Simulation summary

MACE-MPA-0 (machine-learned potential) gives cubic WMnFeAl in F-43m a formation energy of -0.22 eV per atom.
r2SCAN+rVV10 gives monoclinic Mg2In3Bi2 in C2/m a formation energy of -0.04 eV per atom.
TM gives orthorhombic CdZn3O4 in Amm2 (remark: doubtful: the cell isn't fully relaxed) a formation energy of -1.26 eV per atom.
r2SCAN gives Li4TeO5 in I4/m a formation energy of -1.90 eV per atom.
PET-OMat-S (machine-learned potential) predicts that Mg3Pd2CuGa3 in P-62m has a formation energy of -0.45 eV per atom.
r2SCAN predicts that monoclinic SrScS2Cl in C2/m has a formation energy of -2.29 eV per atom.
PBEsol gives reedmergnerite (NaSi3BO8) a formation energy of -2.71 eV per atom.
r2SCAN predicts that cubic Sc4Ir3RhPt4Zn4 in P-43m has a formation energy of -0.87 eV per atom.
LDA gives trigonal Al6As5Sb in P3m1 (remark: doubtful: it includes the strain energy of another functional's geometry) a formation energy of -0.39 eV per atom.
r2SCAN predicts that orthorhombic Ca3AuGa2 in Cmmm has a formation energy of -0.59 eV per atom.
TPSS gives tetragonal Ag4CuAu3Sb4 in I-42m (remark: doubtful: it includes the strain energy of another functional's geometry) a formation energy of 0.04 eV per atom.
r2SCAN predicts that Li2BiInSe4 in P2/m has a formation energy of -0.89 eV per atom.
r2SCAN predicts that monoclinic Y3Cu3Al in C2/m has a formation energy of -0.29 eV per atom.
LDA predicts that Na2BeGeSb2 in P3m1 has a formation energy of -0.16 eV per atom.
MACE-MPA-0 (machine-learned potential) gives alpha-ThSi2-type LaGe2 in I4_1/amd a formation energy of -0.69 eV per atom.
r2SCAN gives orthorhombic Pa2O5H2 in Cmmm a formation energy of -2.92 eV per atom.
r2SCAN predicts that trigonal Hf4Al2CB in P-3m1 has a formation energy of -0.60 eV per atom.
r2SCAN predicts that hexagonal Ca3TiO5 in P6_3/mmc has a formation energy of -3.20 eV per atom.
r2SCAN gives a random mixed crystal of VxAl1−xB2 (x = 0.5) in P6/mmm a formation energy of -0.39 eV per atom.
r2SCAN predicts that hexagonal YbPtSn in P-62m has a formation energy of -1.05 eV per atom.
r2SCAN predicts that tetragonal CsCuF3 in I4/mcm has a formation energy of -2.35 eV per atom.
r2SCAN predicts that a random alloy of ZrZn0.5V1.5 in Fd-3m has a formation energy of -0.06 eV per atom.
HSE06 gives HfGeS in P4/nmm (remark: doubtful: it includes the strain energy of another functional's geometry) a formation energy of -1.18 eV per atom.
r2SCAN+U predicts that cubic Fe2In2O7 in Fd-3m has a formation energy of -1.54 eV per atom.
LDA predicts that trigonal Mg2NiO3 in P-3m1 (remark: doubtful: it includes the strain energy of another functional's geometry) has a formation energy of -2.27 eV per atom.
r2SCAN+rVV10 gives orthorhombic Sr2PbSe3 in Immm a formation energy of -1.81 eV per atom.
r2SCAN gives monoclinic Sc6SiS5 in C2/m a formation energy of -1.92 eV per atom.
r2SCAN+U+rVV10 predicts that CsMnPuCl6 in P312 has a formation energy of -2.11 eV per atom.
r2SCAN predicts that tetragonal Y2Ni3RhP4 in P-4m2 has a formation energy of -1.08 eV per atom.
r2SCAN+SOC gives Zr3Pt2LiZn3 in P-62m a formation energy of -0.67 eV per atom.
r2SCAN gives tetragonal TaNb2VN in P4/mmm a formation energy of -0.61 eV per atom.
r2SCAN+rVV10 predicts that Ti2AsF in P4bm has a formation energy of -1.75 eV per atom.